Simulation summary

Compound; Symmetry; Functional; Result
ZrSiTe; P4/nmm; DFT (r2SCAN); "unit cell volume 139.7 Å³; number of atoms in the cell 6"
KAs4O6I; P6/mmm; MS2; "unit cell volume 225.5 Å³; number of formula units Z 1"
HfSn₄O₁₀; Pmma; DFT (r2SCAN); "unit cell volume (60 atoms) 731.4 Å³; volume per atom 12.19 Å³"
thenardite (Na₂SO₄); Fddd; MACE-MPA-0+D3(BJ) (machine-learned potential); "unit cell volume 711.8 Å³; number of formula units Z 8"
HfZr₃C₄; Cmmm; HISS; "unit cell volume 204.2 Å³; number of atoms in the cell 16"
CdFeO3; P-1; r2SCAN+U; unit cell volume (Z = 2) 116.2 Å³
Fe₂AlGe; P4/mmm; DFT (r2SCAN); unit cell volume (Z = 1) 49.00 Å³
SrMgHgN2; I4mm; vdW-DF-cx; unit cell volume (Z = 2) 169.2 Å³
VMoSi₃C₅; P3m1; DFT (r2SCAN); "unit cell volume 110.3 Å³; number of atoms in the cell 10; volume per atom 11.03 Å³"
CsLa3SbTe; I4/mmm; DFT (PBE); unit cell volume (24 atoms) 1063 Å³
GeTiO₃; P4mm; DFT (PBE); unit cell volume (5 atoms) 66.05 Å³
wurtzite ZnO; -; PET-MAD-S 1.6+D3(BJ) (machine-learned potential); unit cell volume (4 atoms) 46.74 Å³